monoclinic Ba2Pd6GeTe (C2/m) was studied in r²SCAN, where its 4p-projected electron count per Ge site in the occupied bands equals 3.0, its band center ε_4p − EF of occupied Ge states equals -3.28 eV, its 5s-projected electron count per Te site in the occupied bands equals 1.7, its band center ε_5s − EF of occupied Te states equals -12.58 eV, its 5p-projected electron count per Te site in the occupied bands equals 4.5 and its band center ε_5p − EF of occupied Te states equals -4.24 eV.

Fe4Ga (I4/m) was studied in r²SCAN, where its 3d-projected electron count per Fe site in the occupied bands equals 6.8, its band center ε_3d − EF of occupied Fe states equals -2.63 eV, its 4s-projected electron count per Ga site in the occupied bands equals 1.3, its band center ε_4s − EF of occupied Ga states equals -7.78 eV, its 4p-projected electron count per Ga site in the occupied bands equals 2.9 and its band center ε_4p − EF of occupied Ga states equals -3.96 eV.

tetragonal Ca2Pt4ZnGe3 (P-4m2) was studied in r²SCAN, where its 5d-projected electron count per Pt site in the occupied bands equals 9.1, its band center ε_5d − EF of occupied Pt states equals -3.82 eV, its 3d-projected electron count per Zn site in the occupied bands equals 10, its band center ε_3d − EF of occupied Zn states equals -7.53 eV, its 4s-projected electron count per Ge site in the occupied bands equals 1.6 and its band center ε_4s − EF of occupied Ge states equals -9.30 eV.

Within r²SCAN, orthorhombic ZnCrSnSe4 (Imma) is found to have a 5p-projected electron count per Sn site in the occupied bands of 1.9, a 4p-projected electron count per Se site in the occupied bands of 4.7 and a band center ε_4p − EF of occupied Se states of -3.74 eV.

Within r²SCAN, monoclinic Ca2Ti3O8 (C2/m) is found to have a 3d-projected electron count per Ti site in the occupied bands of 1.9, a centroid of the occupied Ti 3d PDOS (E_VBM = 0) of -2.89 eV, a 2p-projected electron count per O site in the occupied bands of 5.0 and a centroid of the occupied O 2p PDOS (E_VBM = 0) of -1.96 eV.

orthorhombic TaRu3P2 (Pmc2_1) was studied in r²SCAN, where its 5d-projected electron count per Ta site in the occupied bands equals 4.0, its band center ε_5d − EF of occupied Ta states equals -3.43 eV, its 4d-projected electron count per Ru site in the occupied bands equals 7.3, its band center ε_4d − EF of occupied Ru states equals -3.23 eV, its 3p-projected electron count per P site in the occupied bands equals 3.4 and its band center ε_3p − EF of occupied P states equals -5.92 eV.

triclinic Sc(SeO3)(OH) (P-1) was studied in r²SCAN, where its 2p-projected electron count per O site in the occupied bands equals 4.9 and its centroid of the occupied O 2p PDOS (E_VBM = 0) equals -2.48 eV.

monoclinic Ba4PbTeBr2 (P2/m) was studied in r2SCAN+rVV10, where its 5s-projected electron count per Te site in the occupied bands equals 1.9, its band center ε_5s − EF of occupied Te states equals -11.42 eV, its 5p-projected electron count per Te site in the occupied bands equals 5.4, its band center ε_5p − EF of occupied Te states equals -3.15 eV, its 4p-projected electron count per Br site in the occupied bands equals 5.8 and its band center ε_4p − EF of occupied Br states equals -5.54 eV.

tetragonal Y4Pd3Ga16 (P4/mmm) was studied in r²SCAN, where its 4p-projected electron count per Ga site in the occupied bands equals 2.0 and its band center ε_4p − EF of occupied Ga states equals -3.72 eV.

Within r2SCAN+U, orthorhombic TlCdMoF7 (Cmcm) is found to have a 4d-projected electron count per Mo site in the occupied bands of 3.4, a centroid of the occupied Mo 4d PDOS (E_VBM = 0) of -3.66 eV, a 2p-projected electron count per F site in the occupied bands of 5.6 and a centroid of the occupied F 2p PDOS (E_VBM = 0) of -4.02 eV.

TaFeNiRu (Pmmm) was studied in r²SCAN, where its 5d-projected electron count per Ta site in the occupied bands equals 4.0, its band center ε_5d − EF of occupied Ta states equals -3.19 eV, its 3d-projected electron count per Fe site in the occupied bands equals 6.6, its band center ε_3d − EF of occupied Fe states equals -2.74 eV, its 3d-projected electron count per Ni site in the occupied bands equals 8.8 and its band center ε_3d − EF of occupied Ni states equals -2.11 eV.

Within r²SCAN, orthorhombic CrAu5 (Cmmm) is found to have a 3d-projected electron count per Cr site in the occupied bands of 5.0, a band center ε_3d − EF of occupied Cr states of -1.49 eV, a 5d-projected electron count per Au site in the occupied bands of 9.7 and a band center ε_5d − EF of occupied Au states of -4.49 eV.

tetragonal CeB2C2 (P4/mbm) was studied in r²SCAN, where its 5d-projected electron count per Ce site in the occupied bands equals 1.8, its band center ε_5d − EF of occupied Ce states equals -4.12 eV, its 4f-projected electron count per Ce site in the occupied bands equals 1.2, its band center ε_4f − EF of occupied Ce states equals -0.55 eV, its 2p-projected electron count per B site in the occupied bands equals 2.2 and its 2p-projected electron count per C site in the occupied bands equals 3.3.

Within r²SCAN, SrRh6Ge3Si (P-6m2) is found to have a 3p-projected electron count per Si site in the occupied bands of 2.6 and a band center ε_3p − EF of occupied Si states of -4.54 eV.

Within r²SCAN, trigonal Zr2Ni4AlSb (P-3m1) is found to have a 5s-projected electron count per Sb site in the occupied bands of 1.5, a band center ε_5s − EF of occupied Sb states of -10.87 eV, a 5p-projected electron count per Sb site in the occupied bands of 3.7 and a band center ε_5p − EF of occupied Sb states of -4.41 eV.

Au2NbAl (P4/mmm) was studied in r²SCAN, where its 5d-projected electron count per Au site in the occupied bands equals 9.6, its band center ε_5d − EF of occupied Au states equals -5.56 eV, its 4d-projected electron count per Nb site in the occupied bands equals 4.3, its band center ε_4d − EF of occupied Nb states equals -2.07 eV, its 3p-projected electron count per Al site in the occupied bands equals 2.5 and its band center ε_3p − EF of occupied Al states equals -4.84 eV.